Li3UO4 (space group I4/mmm) | r²SCAN+U | unit cell volume (Z = 2): 167.4 Å³ | volume per atom: 10.46 Å³
PtPd2Ag6 (space group C2/m) | PBEsol | unit cell volume (Z = 2): 286.1 Å³
HfFe2Ge2 (space group I4/mmm) | r2SCAN | unit cell volume (10 atoms): 151.5 Å³
orthorhombic Hg2CdSeTe2 (space group Cmc2_1) | PET-MAD-S 1.6 (machine-learned potential) | unit cell volume: 800.1 Å³ | number of atoms in the cell: 24 | volume per atom: 33.34 Å³
orthorhombic Cu5La4Sr6Ba10O10N10 (space group Immm) | PBEsol | unit cell volume: 1710 Å³ | number of atoms in the cell: 90
orthorhombic ZnMg2S2Te (space group Cmc2_1) | HSE12 | unit cell volume: 592.6 Å³ | number of formula units Z: 4
tetragonal RuCs2ClBr5 (space group I4mm) | HSE12s | unit cell volume (Z = 2): 641.2 Å³
rhombohedral Zn3Al intermetallic (space group R-3m) | PBEsol | unit cell volume (hexagonal axes, Z = 3): 176.7 Å³